DFT results

- MgCd4Te5 (R3m, rhombohedral), native tellurium interstitial: r2SCAN+rVV10 with HSE06 band edges unpaired electrons (charge +2) 0.00, unpaired electrons (charge +1) 1, unpaired electrons (charge 0) 0.00
- magnesium chloride diammoniate (Mg(NH3)2Cl2) (C2/m, monoclinic), oxygen-on-chlorine substitution: r2SCAN+rVV10 with HSE06 band edges (remark: The perfect crystal gains by a distortion that a defect or a carrier set off in another calculation, so it is probably unstable at 0 K, and these numbers are for the undistorted form) unpaired electrons (charge +1) 0.00, unpaired electrons (charge 0) 1, unpaired electrons (charge -1) 0.00
- MgGa2Se2S2 (R-3m), N on S's site: r2SCAN+rVV10 with HSE06 band edges (remark: further charges may be stable) unpaired electrons (charge 0) 1, unpaired electrons (charge -1) 0.00
- cubic zinc telluride, iron at an interstitial site: r2SCAN+rVV10 with HSE06 band edges unpaired electrons (charge +2) 4, unpaired electrons (charge +1) 3, unpaired electrons (charge 0) 2, unpaired electrons (charge -1) 3
- CuIn2PS2 (I-4m2, tetragonal), phosphorus-on-sulfur antisite: r2SCAN with HSE06 band edges (remark: further charges may be stable) unpaired electrons (charge 0) 1, unpaired electrons (charge -1) 0.00
- vanadium(V) oxide (V2O5) (Cmcm, orthorhombic), molybdenum-on-vanadium substitution: r2SCAN+rVV10 with HSE06 band edges unpaired electrons (charge +1) 0.00, unpaired electrons (charge 0) 1
- Cs2Ni3S4 (P63/mmc, hexagonal), nitrogen-on-sulfur substitution, 4e (0, 0, 0.15): r2SCAN+rVV10 with HSE06 band edges unpaired electrons (charge +1) 0.00, unpaired electrons (charge 0) 1, unpaired electrons (charge -1) 0.00
- C2H9BKN (P21/c, monoclinic), boron monovacancy: r2SCAN+rVV10 with HSE06 band edges unpaired electrons (charge +1) 0.00, unpaired electrons (charge 0) 1, unpaired electrons (charge -1) 0.00
- barium digermanate (BaGe2O5) (Cmce, orthorhombic), germanium monovacancy, 8f site, fractional coordinates 0, -0.0, 0.36: r2SCAN with HSE06 band edges unpaired electrons (charge +2) 0.00, unpaired electrons (charge +1) 1, unpaired electrons (charge 0) 0.00, unpaired electrons (charge -1) 1, unpaired electrons (charge -2) 0.00, unpaired electrons (charge -3) 1
- GaAl2N3 (Cm), C on N's site, site 2a at 0.85 0 0.82: r2SCAN with HSE06 band edges unpaired electrons (charge +2) 3, unpaired electrons (charge +1) 2, unpaired electrons (charge 0) 1, unpaired electrons (charge -1) 0.00
- Au2O(SeO3)2 (Pba2), interstitial Cu: r2SCAN+rVV10 with HSE06 band edges (remark: further charges may be stable) unpaired electrons (charge +2) 1, unpaired electrons (charge +1) 0.00, unpaired electrons (charge 0) 1
- Ca4SiN4 (P21/c, monoclinic), chromium-on-calcium substitution, 4e (0.05, 0.08, 0.38): r2SCAN with HSE06 band edges (remark: further charges may be stable) unpaired electrons (charge +4) 0.00, unpaired electrons (charge +3) 1, unpaired electrons (charge +2) 2, unpaired electrons (charge +1) 3, unpaired electrons (charge 0) 4
- Ga27As26N (P1, triclinic), native arsenic interstitial: r2SCAN with HSE06 band edges unpaired electrons (charge +1) 0.00, unpaired electrons (charge 0) 1, unpaired electrons (charge -1) 0.00
- Li3Zn2SbO6 (C2/m), Zn on Li's site, site 4g at 0 0.33 0: r2SCAN with HSE06 band edges (remark: further charges may be stable) unpaired electrons (charge +1) 0.00, unpaired electrons (charge 0) 1
- Rb2Li14Pb3O14 (Immm), Pb vacancy, site 4i at 0 0 0.23: r2SCAN with HSE06 band edges unpaired electrons (charge -3) 1
- BaGeSi3O9 (P-6c2, hexagonal), oxygen monovacancy, 6k position, fractional coordinates 0.41, 0.26, 0.25: r2SCAN with HSE06 band edges (remark: further charges may be stable) unpaired electrons (charge +2) 0.00, unpaired electrons (charge +1) 1, unpaired electrons (charge 0) 0.00